{"formula": "RaSrEuSbO6", "sg": "#15", "xc": "DFT-r2SCAN", "net magnetic moment per formula unit [μB]": 6.0}
{"formula": "Sc2NCl2", "sg": "#164", "xc": "r2SCAN+rVV10", "net magnetic moment per formula unit [μB]": 0.00}
{"formula": "Ti3SnO8", "sg": "P2/m", "xc": "B3LYP", "net magnetic moment per formula unit [μB]": 0.00}
{"formula": "Fe2BiSbO8", "sg": "#71", "xc": "DFT (LDA)", "remark": "not the ground state", "net magnetic moment per formula unit [μB]": 8.70}
{"formula": "AlB2-type MnB2", "sg": "P6/mmm", "xc": "DFT (LDA)", "net magnetic moment per formula unit [μB]": 0.00}
{"formula": "Ba2FeNbO6", "sg": "#225", "xc": "DFT-PBEsol", "remark": "other calculations of this phase find no net moment", "net magnetic moment per formula unit [μB]": 4.85}
{"formula": "Hf6SnBAs", "sg": "#174", "xc": "DFT-r2SCAN", "net magnetic moment per formula unit [μB]": 0.00}
{"formula": "Hf2Fe7", "sg": "C2/m", "xc": "N12", "net magnetic moment per formula unit [μB]": 13.42}